Computed values

[r²SCAN] vysotskite (PdS) [P42/m]: unit-cell volume = 278.1 Å³, number of atoms in the cell = 16
[PET-OMAD-S (machine-learned potential)] rhombohedral SbAlN2 [R-3m]: unit-cell volume (hexagonal axes, Z = 3) = 137.9 Å³
[r²SCAN] BaPdO3 [P63/mmc]: unit-cell volume = 148.1 Å³, number of formula units Z = 2
[r²SCAN] orthorhombic YCuZn4 [Pmma]: unit-cell volume = 197.4 Å³, number of formula units Z = 2
[r²SCAN] tetragonal LaCeAg2O2Te2 [P4mm]: unit-cell volume (8 atoms) = 177.4 Å³
[r2SCAN+rVV10] hexagonal Na3Sr3GaAs4 [P63mc]: unit-cell volume = 595.1 Å³, number of atoms in the cell = 22, volume per atom = 27.05 Å³
[r2SCAN+U+rVV10] monoclinic CsRbCoBr4 [P21/m]: unit-cell volume (Z = 2) = 492.7 Å³, volume per atom = 35.19 Å³
[r²SCAN] orthorhombic MgLaPdSi2 [F222]: unit-cell volume (Z = 4) = 386.8 Å³
[SevenNet-0 (machine-learned potential)] Au8In2Sb [C2/m]: unit-cell volume = 455.7 Å³, number of atoms in the cell = 22, volume per atom = 20.71 Å³
[r2SCAN-L] chalcopyrite AgGaSe2: unit-cell volume (Z = 4) = 403.0 Å³, volume per atom = 25.19 Å³
[r²SCAN] orthorhombic Sc6MnNi [Imm2]: unit-cell volume = 2997 Å³, number of atoms in the cell = 144
[LDA] rhombohedral ordered BaS0.5Te0.5 [R-3m]: unit-cell volume (hexagonal axes) = 426.1 Å³, number of atoms in the cell = 12
[TM] monoclinic Tl2HfBr2I4 [C2/m]: unit-cell volume = 645.1 Å³, number of formula units Z = 2
[rev-vdW-DF2] monoclinic PtPdSe3S [Cm] (remark: doubtful: it relaxed to a cell whose proportions differ from the given one's by over 8%): unit-cell volume (Z = 2) = 260.5 Å³, volume per atom = 21.71 Å³
[GGA-PBEsol] orthorhombic ordered Ta0.25Nb0.75P [Pmm2]: unit-cell volume = 124.1 Å³, number of atoms in the cell = 8, volume per atom = 15.51 Å³
[PET-OMAD-S (machine-learned potential)] LiVF6 [C2/m]: unit-cell volume (16 atoms) = 213.0 Å³